First-principles data

Pt₂Ru₄Zr₃Hf₂(001) surface (I4/mmm), slab: large by the study of adsorption in BEEF-vdW (on RPBE's structures) -> spread of the adsorption energy of H over BEEF-vdW's ensemble 0.10 eV, spread of the adsorption energy of OH over BEEF-vdW's ensemble 0.11 eV, spread of the adsorption energy of H less that of OH over BEEF-vdW's ensemble 0.09 eV